Simulation summary

When AgGaSiS4 (I-4) is calculated with r²SCAN, the mean electron mass is 0.32 m_e.
When monoclinic Mg3MnS4 (No. 13) (for T = 600 K) is calculated with r²SCAN, the lattice thermal conductivity is 2.8 W/(m K), the isotopically pure lattice thermal conductivity is 2.8 W/(m K), the lattice thermal conductivity in 100 nm grains is 2.2 W/(m K), the lattice thermal diffusivity is 1.2 mm²/s, the isochoric heat capacity is 2.30 MJ/(m³ K) and the heat capacity weighted anharmonic linewidth percent of frequency is 5.8.
When L21 TiPd2Sn is calculated with PET-OMat-S (machine-learned potential), the lowest optical phonon at the zone centre (negative if imaginary) is 83.72 cm⁻¹.
We ran HSE06 + SOC on holes in CsGeTaS5 (P-1) and found that its Seebeck coefficient at 300 K (doping 1e+18 per cm³) is 606 μV/K, its Seebeck coefficient at 300 K (doping 1e+19 per cm³) is 408 μV/K, its Seebeck coefficient at 300 K (doping 1e+20 per cm³) is 217 μV/K and its Seebeck coefficient at 300 K (doping 1e+21 per cm³) is 70 μV/K.
We ran GGA-PBEsol on tetragonal MnCoZn4 (No. 123) and found that its bulk modulus is 126 GPa.
When orthorhombic CsGdMgTe3 (No. 63) is calculated with r2SCAN+rVV10, the quadrupole coupling size (Gd) is 191 MHz, the highest NQR line (Gd) is 96.0 MHz, the field gradient Vzz (Mg) is -0.91 ×10²¹ V/m², the field gradient's asymmetry (Mg) is 0.10, the quadrupole coupling size (Mg) is 4.37 MHz and the highest NQR line (Mg) is 1.31 MHz.
We ran r²SCAN on the (0001) surface of MnPdGa (P63/mmc) and found that its work function is 3.68 eV.
When HfZrVTe6 (R3) is calculated with HISS, the net moment is 0.18 μB/atom.